AgYTeS (P2₁); r²SCAN+rVV10; average volume per atom 25.3 Å³/atom
InZn₅Sr₆ (Cmmm); r²SCAN; average volume per atom 30.1 Å³/atom
Au₂AgY₅ (I4/mcm); r²SCAN; average volume per atom 26.2 Å³/atom
W₁₈Hg₅O₅₄ (P31m); HSE; average volume per atom 14.2 Å³/atom
ζ-Nb₄C₃; PET-OMat-S (machine-learned potential); average volume per atom 12.7 Å³/atom
SnZr₂Y (Cmcm); r²SCAN; average volume per atom 25.7 Å³/atom
BeMgSiC₂ (P3m1); r²SCAN; average volume per atom 9.5 Å³/atom
InFeSc₂ (P4/mmm); r²SCAN; average volume per atom 18.6 Å³/atom
RuW₇ (C2/m); GGA-PBEsol; average volume per atom 15.4 Å³/atom
VCu₂K₂Te₄ (C222); r²SCAN+rVV10; average volume per atom 28.4 Å³/atom
Pt₂NdGe₂ (P4/nmm); r²SCAN; average volume per atom 19.0 Å³/atom
WTi₂ (I4/mmm), biaxial ε_∥ = -1.5%, (001) plane; r²SCAN; average volume per atom 16.4 Å³/atom